{"compound": "GeAs2O4", "space_group": "P2_1/c, No. 14", "system": "F replacing O (F_{O}), 4e (0.17, 0.7, 0.52)", "method": "HSE06", "remark": "further charges may be stable", "transition level above valence band (+1/0) [eV]": 1.94, "transition level below conduction band (+1/0) [eV]": 2.04, "transition level above valence band (0/-1) [eV]": 2.53, "transition level below conduction band (0/-1) [eV]": 1.45}
{"compound": "cadmium pyroborate (Cd2B2O5)", "space_group": "P-1, No. 2", "system": "B monovacancy (V_{B}), 2i site at (0.32, 0.87, 0.18)", "method": "HSE06", "remark": "further charges may be stable", "transition level above valence band (-1/-3) [eV]": 3.44, "transition level below conduction band (-1/-3) [eV]": 0.91}
{"compound": "Ba5Se4S", "space_group": "Immm", "system": "Br on Se's site, site 4j at 0.5 0 0.3", "method": "HSE06", "transition level above valence band (+1/0) [eV]": 2.80, "transition level below conduction band (+1/0) [eV]": 0.04}
{"compound": "Cu2ZnSiS4", "space_group": "Pmn21", "system": "Si vacancy", "method": "HSE06", "remark": "further charges may be stable", "transition level above valence band (+2/0) [eV]": 0.58, "transition level below conduction band (+2/0) [eV]": 2.09, "transition level above valence band (0/-1) [eV]": 0.66, "transition level below conduction band (0/-1) [eV]": 2.01, "transition level above valence band (-1/-2) [eV]": 1.08, "transition level below conduction band (-1/-2) [eV]": 1.59}
{"compound": "rutile hafnium oxide", "system": "Li interstitial defect (Li_{i})", "method": "r2SCAN with HSE06 band edges", "remark": "further charges may be stable", "transition level above valence band (+1/0) [eV]": 5.30, "transition level below conduction band (+1/0) [eV]": 0.34}
{"compound": "AgHg2BS4", "space_group": "Pmn2_1, No. 31", "system": "S-on-B antisite defect (S_{B})", "method": "r2SCAN with HSE06 band edges", "remark": "further charges may be stable", "transition level above valence band (+3/+1) [eV]": 0.49, "transition level below conduction band (+3/+1) [eV]": 1.15, "transition level above valence band (+1/0) [eV]": 0.92, "transition level below conduction band (+1/0) [eV]": 0.73, "transition level above valence band (0/-1) [eV]": 1.05, "transition level below conduction band (0/-1) [eV]": 0.59}
{"compound": "gallium aluminum phosphide GaAlP2", "space_group": "P-4m2, No. 115", "system": "Ga monovacancy (V_{Ga})", "method": "r2SCAN with HSE06 band edges", "remark": "further charges may be stable", "transition level above valence band (+3/+1) [eV]": 0.54, "transition level below conduction band (+3/+1) [eV]": 1.74, "transition level above valence band (+1/-1) [eV]": 0.99, "transition level below conduction band (+1/-1) [eV]": 1.29, "transition level above valence band (-1/-2) [eV]": 1.23, "transition level below conduction band (-1/-2) [eV]": 1.06}
{"compound": "beta-Si3N4", "space_group": "P63/m", "system": "Mg on Si's site next to Ti on Si's site", "method": "r2SCAN", "transition level above valence band (0/-1) [eV]": 0.25, "transition level above valence band (-1/-2) [eV]": 0.83}
{"compound": "Ag3Cu3P2S8", "space_group": "P1, No. 1", "system": "H interstitial defect (H_{i})", "method": "HSE06", "transition level above valence band (+1/-1) [eV]": 1.29, "transition level below conduction band (+1/-1) [eV]": 1.05}
{"compound": "lanthanum copper selenide LaCuSe2", "space_group": "P2_1/c, No. 14", "system": "Se monovacancy (V_{Se}), 4e (0.41, 0.11, 0.72)", "method": "r2SCAN with HSE06 band edges", "remark": "further charges may be stable", "transition level above valence band (+2/0) [eV]": 0.93, "transition level below conduction band (+2/0) [eV]": 0.80}
{"compound": "potassium metaphosphate (KPO3)", "space_group": "P2_1/c, No. 14", "system": "F replacing O (F_{O}), 4e (0.27, 0.55, 0.03)", "method": "DD-RSH-CAM", "transition level above valence band (+1/-1) [eV]": 6.80, "transition level below conduction band (+1/-1) [eV]": 3.58}
{"compound": "BaAgTeF", "space_group": "P4/nmm", "system": "substitutional dysprosium impurity at the silver site", "method": "r2SCAN+rVV10 with HSE06 band edges", "remark": "4f levels left out", "transition level above valence band (+2/+1) [eV]": 1.62, "transition level below conduction band (+2/+1) [eV]": 0.90, "transition level above valence band (+1/0) [eV]": 1.71, "transition level below conduction band (+1/0) [eV]": 0.81, "transition level above valence band (0/-1) [eV]": 2.18, "transition level below conduction band (0/-1) [eV]": 0.34}
{"compound": "Ba2BiSbO6", "space_group": "C2/m", "system": "Co on Sb's site", "method": "HSE06", "transition level above valence band (0/-1) [eV]": 0.58, "transition level below conduction band (0/-1) [eV]": 2.23}
{"compound": "orthorhombic Ca3AsN", "system": "interstitial N (N_{i})", "method": "HSE06", "remark": "further charges may be stable", "transition level above valence band (+1/-1) [eV]": 0.41, "transition level below conduction band (+1/-1) [eV]": 1.29}
{"compound": "hafnium oxysulfide (HfOS)", "space_group": "P2_13, No. 198", "system": "F replacing O (F_{O})", "method": "r2SCAN with HSE06 band edges", "remark": "further charges may be stable", "transition level above valence band (+1/0) [eV]": 3.96, "transition level below conduction band (+1/0) [eV]": 0.05}
{"compound": "Sb2O3", "space_group": "Pccn", "system": "Eu on Sb's site", "method": "r2SCAN with HSE06 band edges", "remark": "further charges may be stable", "transition level above valence band (0/-1) [eV]": 1.52, "transition level below conduction band (0/-1) [eV]": 1.68}
{"compound": "Ga2GeO5", "space_group": "Cmcm, No. 63", "system": "Cl replacing O (Cl_{O}), 8f (0, 0.05, 0.62)", "method": "HSE06", "remark": "further charges may be stable", "transition level above valence band (+1/0) [eV]": 4.53, "transition level below conduction band (+1/0) [eV]": 0.02}
{"compound": "BiSb3Te6", "space_group": "P2_1/m, No. 11", "system": "Te monovacancy (V_{Te}), 2e (0.57, 0.25, 0.89)", "method": "HSE06", "remark": "further charges may be stable", "transition level above valence band (+2/0) [eV]": 0.39, "transition level below conduction band (+2/0) [eV]": 0.22}
{"compound": "ZnBeTe2", "space_group": "Pmn21", "system": "Zn on Te's site, site 2a at 0 0.1 0.38", "method": "DD-RSH-CAM", "transition level above valence band (+2/+1) [eV]": 0.71, "transition level below conduction band (+2/+1) [eV]": 2.16, "transition level above valence band (+1/0) [eV]": 1.16, "transition level below conduction band (+1/0) [eV]": 1.71, "transition level above valence band (0/-1) [eV]": 1.44, "transition level below conduction band (0/-1) [eV]": 1.43}
{"compound": "amorphous Si2N2O", "system": "Nb on Si's site, mean over sites", "method": "HSE06", "remark": "this method failed its lab check in oxides; a learned potential made the glass", "transition level above valence band (+1/0) [eV]": 1.91, "transition level below conduction band (+1/0) [eV]": 2.78, "transition level above valence band (0/-1) [eV]": 2.93, "transition level below conduction band (0/-1) [eV]": 1.75}
{"compound": "alpha-quartz-type gallium arsenate", "system": "Er replacing Ga (Er_{Ga})", "method": "r2SCAN with HSE06 band edges", "remark": "4f levels left out", "transition level above valence band (+1/0) [eV]": 1.28, "transition level below conduction band (+1/0) [eV]": 4.13}
{"compound": "Bi4NbO8Br", "space_group": "Pbcn, No. 60", "system": "O monovacancy (V_{O}), 8d: 0.09, 0.43, 0.81", "method": "HSE06", "remark": "further charges may be stable; By its imaginary polar vibration the perfect crystal would distort at 0 K, and these numbers are for the undistorted form", "transition level above valence band (+2/+1) [eV]": 2.77, "transition level below conduction band (+2/+1) [eV]": 0.02, "transition level above valence band (+1/0) [eV]": 2.79, "transition level below conduction band (+1/0) [eV]": 0.00}
{"compound": "dicalcium germanide (Ca2Ge)", "space_group": "Fm-3m, No. 225", "system": "Li interstitial defect (Li_{i})", "method": "HSE06", "transition level above valence band (+1/0) [eV]": 1.01, "transition level below conduction band (+1/0) [eV]": 0.02}
{"compound": "tin(IV) selenite (Sn(SeO3)2)", "space_group": "P2_1/c, No. 14", "system": "F replacing O (F_{O}), 4e (0.28, 0.16, 0.2)", "method": "HSE06", "transition level above valence band (+1/0) [eV]": 2.52, "transition level below conduction band (+1/0) [eV]": 2.44, "transition level above valence band (0/-1) [eV]": 3.74, "transition level below conduction band (0/-1) [eV]": 1.21}
{"compound": "InGeO3", "space_group": "P-31m, No. 162", "system": "H interstitial defect (H_{i})", "method": "HSE06", "transition level above valence band (+1/0) [eV]": 2.69, "transition level below conduction band (+1/0) [eV]": 0.05}
{"compound": "CuInSiS4", "space_group": "I-4, No. 82", "system": "F replacing S (F_{S})", "method": "r2SCAN with HSE06 band edges", "transition level above valence band (+1/0) [eV]": 1.69, "transition level below conduction band (+1/0) [eV]": 1.03, "transition level above valence band (0/-1) [eV]": 1.98, "transition level below conduction band (0/-1) [eV]": 0.73}
{"compound": "bismuth metasilicate (Bi2SiO5)", "space_group": "Cmc2_1, No. 36", "system": "Si monovacancy (V_{Si})", "method": "r2SCAN with HSE06 band edges", "transition level above valence band (+4/+3) [eV]": 0.27, "transition level below conduction band (+4/+3) [eV]": 3.75, "transition level above valence band (0/-1) [eV]": 1.89, "transition level below conduction band (0/-1) [eV]": 2.13}
{"compound": "strontium hafnate (SrHfO3)", "space_group": "Pnma, No. 62", "system": "O monovacancy (V_{O}), Wyckoff position 4c at (0.48, 0.25, 0.57)", "method": "HSE06", "remark": "further charges may be stable", "transition level above valence band (+2/+1) [eV]": 3.58, "transition level below conduction band (+2/+1) [eV]": 2.28, "transition level above valence band (+1/0) [eV]": 4.43, "transition level below conduction band (+1/0) [eV]": 1.43}
{"compound": "rhombohedral aluminum fluoride", "system": "W interstitial defect (W_{i})", "method": "DD-RSH-CAM", "remark": "further charges may be stable", "transition level above valence band (+2/+1) [eV]": 9.92, "transition level below conduction band (+2/+1) [eV]": 5.71, "transition level above valence band (+1/0) [eV]": 11.21, "transition level below conduction band (+1/0) [eV]": 4.43, "transition level above valence band (0/-2) [eV]": 12.72, "transition level below conduction band (0/-2) [eV]": 2.92}
{"compound": "orthorhombic SiP", "space_group": "Cmc21", "system": "O on P's site, site 4a at 0 0.11 0.35", "method": "DD-RSH-CAM", "transition level above valence band (+1/0) [eV]": 0.80, "transition level below conduction band (+1/0) [eV]": 1.17, "transition level above valence band (0/-1) [eV]": 0.89, "transition level below conduction band (0/-1) [eV]": 1.08}
{"compound": "CuPt-ordered In2AsP", "system": "Mg replacing In (Mg_{In}), crystallographic site 3a located at 0, 0, 0.5", "method": "r2SCAN+rVV10 with HSE06 band edges", "transition level above valence band (0/-1) [eV]": 0.02, "transition level below conduction band (0/-1) [eV]": 0.81}
{"compound": "Al4SiC4", "space_group": "P6_3mc, No. 186", "system": "interstitial C (C_{i})", "method": "HSE06", "remark": "further charges may be stable", "transition level above valence band (+4/+3) [eV]": 0.37, "transition level below conduction band (+4/+3) [eV]": 1.57, "transition level above valence band (+3/+2) [eV]": 0.39, "transition level below conduction band (+3/+2) [eV]": 1.54, "transition level above valence band (+2/+1) [eV]": 0.58, "transition level below conduction band (+2/+1) [eV]": 1.35}